r2SCAN predicts that lanthanum ferrite (LaFeO$_3$) (R$\bar{3}$c) (up-up-down-down antiferromagnetic order) (remark: doubtful) has an energy referenced to the calculation started from parallel spins of -184.3 meV per Fe atom.